Computed values

[LDA] Sb2Te3 (R-3c), +2% uniaxial strain along [1-100]: calculated band gap = 0.00 eV; vs experimental value: unstrained Sb2Te3 (rhombohedral, R-3m): band gap = 0.3 eV
[MACE-MPA-0 (machine-learned potential)] V2Sn3Te10 (C2/m, no. 12): V/N = 29.7 A^3/atom
[r2SCAN+rVV10] Na2CdUTe4 (P2/m, no. 10): V/N = 30.9 A^3/atom
[r2SCAN + SOC] Mn2CrF6 (P42/mnm): orbital moment of Cr for c-axis magnetisation = -0.026 μ_B